DFT results

[r²SCAN] UK2O4 [I4/mmm]: unit-cell volume (Z = 2) = 248.6 Å³
[r²SCAN] Cr2V [Cmcm]: unit-cell volume = 141.7 Å³, number of atoms in the cell = 12, volume per atom = 11.81 Å³
[WC] HfNb7N8 [P2/m]: unit-cell volume (Z = 1) = 172.3 Å³
[r²SCAN] Cd22Mg17Sb5N6 [P4/mmm]: unit-cell volume (Z = 1) = 923.0 Å³, volume per atom = 18.46 Å³
[SevenNet-0 (machine-learned potential)] Ti5CN4 [Immm]: unit-cell volume (20 atoms) = 194.2 Å³
[PBEsol] GaCuNiSr [R3m]: unit-cell volume (hexagonal axes, 12 atoms) = 234.4 Å³
[rev-vdW-DF2] Mg4Sn4Te3Se5 [Cmm2]: unit-cell volume (32 atoms) = 985.4 Å³, volume per atom = 30.79 Å³
[r²SCAN+U] MnLiF4 [C2/m]: unit-cell volume = 129.4 Å³, number of atoms in the cell = 12, volume per atom = 10.78 Å³
[LDA] RhRuAl2 [Fm-3m]: unit-cell volume = 205.7 Å³, number of formula units Z = 4, volume per atom = 12.85 Å³
[PBEsol] PbFCl-type BaFCl: unit-cell volume = 136.6 Å³, number of formula units Z = 2
[r²SCAN+rVV10] Y6TeO12 [R-3]: unit-cell volume (hexagonal axes, Z = 3) = 767.2 Å³
[r²SCAN] ZrK2SiO5 [P4/nmm]: unit-cell volume (18 atoms) = 270.9 Å³
[PET-OMat-S+D3(BJ) (machine-learned potential)] SiSe2 [Ibam]: unit-cell volume = 324.9 Å³, number of formula units Z = 4
[HSE12s] Ta2HfN [P4/nmm]: unit-cell volume (8 atoms) = 120.9 Å³, volume per atom = 15.11 Å³
[PBEsol] Ti2SrBaO6 [Cm]: unit-cell volume = 246.1 Å³, number of atoms in the cell = 20
[r²SCAN] NiOsAl2 [I4/mmm]: unit-cell volume = 203.4 Å³, number of atoms in the cell = 16, volume per atom = 12.71 Å³
[r²SCAN] Ru3Nb2Ti3 [Cmmm]: unit-cell volume (Z = 2) = 246.7 Å³
[PBEsol] PtCoHfSi2 [I-4m2]: unit-cell volume = 142.6 Å³, number of atoms in the cell = 10
[SevenNet-0 (machine-learned potential)] Al3Pd4La2Si [P-4m2]: unit-cell volume (10 atoms) = 196.9 Å³, volume per atom = 19.69 Å³
[SevenNet-l3i5 (machine-learned potential)] ZnMgO2 [Fd-3m]: unit-cell volume = 634.9 Å³, number of formula units Z = 16
[r²SCAN] NaI3O8 [P-4]: unit-cell volume = 383.4 Å³, number of formula units Z = 2
[optB86b-vdW] AlCu4Mg3 [P4/mmm]: unit-cell volume = 117.6 Å³, number of atoms in the cell = 8, volume per atom = 14.71 Å³
[Tersoff (force field)] CSi3 [P3m1]: unit-cell volume (Z = 1) = 57.82 Å³
[r²SCAN] IrRhNiSc [Pmmm]: unit-cell volume = 56.44 Å³, number of atoms in the cell = 4